{"compound": "largely disordered BaRu on amorphous ZrO2 with 7 O/nm² between them", "method": "r2SCAN with HSE06 band edges", "remark": "a learned potential made the glass; doubtful", "hole Schottky barrier [eV]": 4.31}
{"compound": "CaTi2Ir2", "space_group": "I4/mmm", "system": "at 5 GPa", "method": "DFT (PBEsol)", "lowest ω_opt(Γ) (< 0 if imaginary) [cm^-1]": 111.9}
{"compound": "Ti2Ir2GaAl", "space_group": "P-6m2", "method": "r2SCAN meta-GGA", "shortest Ir–Al distance [Å]": 2.53, "shortest Ir–Ga distance [Å]": 2.53, "NN Ti–Ti separation [Å]": 2.61}
{"compound": "α-Co2Si(001)/hexagonal WN(0001) junction", "method": "r2SCAN+rVV10", "ideal work of separation (W_sep) [J m⁻²]": 6.10, "shortest distance across the interface [Å]": 2.30, "contact potential difference Φ(Co2Si) − Φ(WN) [eV]": -0.38}
{"compound": "delafossite CuAlO2", "space_group": "R-3m", "system": "C on O's site, in the growth that favours it most", "method": "r2SCAN with HSE06 band edges", "energy of defect formation with the Fermi level at the gap centre [eV]": 7.13}
{"compound": "MgSiP2", "space_group": "Pna21", "system": "silicon on the phosphorus site, site 4a at 0.1 0.15 0.4", "method": "r2SCAN with HSE06 band edges", "PL FWHM (300 K, electron capture, initial charge 0) [eV]": 0.30}
{"compound": "PtInSb", "space_group": "P4/nmm", "method": "r2SCAN meta-GGA", "Sb 5s orbital occupancy per atom": 1.7, "occupied Sb 5s band centre relative to EF [eV]": -9.54, "Sb 5p orbital occupancy per atom": 3.1, "occupied Sb 5p band centre relative to EF [eV]": -4.14}
{"compound": "CuGa2Se4", "space_group": "P-42m", "method": "r2SCAN meta-GGA", "remark": "metallic, and in good metals electrons carry most of the heat", "bulk modulus divided by modulus of rigidity": 2.31, "vl [km s⁻¹]": 3.80, "shear sound velocity [km s⁻¹]": 1.99, "mean sound speed [km s⁻¹]": 2.23, "Debye temperature θD [K]": 232, "minimum lattice thermal conductivity [W/m·K]": 0.53}